Calculated properties

At the r2SCAN+rVV10 level, orthorhombic Nb5B6(010)/hexagonal Ru(0001) shows an interfacial work of separation of 5.00 J/m2, a shortest nearest-neighbour distance across the interface of 2.45 Å and a work function difference (Nb5B6 minus Ru) of -1.14 eV.
At the HSE06 level, substitutional S on the O site (S(O)) in melt-quenched amorphous O-Si (33.3 at.% Si, balance O) (remark: this method missed its lab check; a learned potential made the glass; HSE06 spreads holes too much in silica) shows a σ of the vertical level E − EV over sites, q = +2 → +1 of 0.44 eV, a σ of the vertical level E − EV over sites, q = +1 → 0 of 0.73 eV, a σ of the vertical level E − EV over sites, q = 0 → +1 of 0.06 eV and a σ of the vertical level E − EV over sites, q = -1 → 0 of 0.26 eV.
According to r2SCAN, Ti4PtC2 in No. 63 has a R at λ = 450 nm of 46 %, a R at λ = 550 nm of 45 %, a R at λ = 633 nm of 48 % and a R at λ = 650 nm of 48 %.
At the revTPSS level, W2CrMo3 in No. 38 shows a computed energy band gap of 0.00 eV.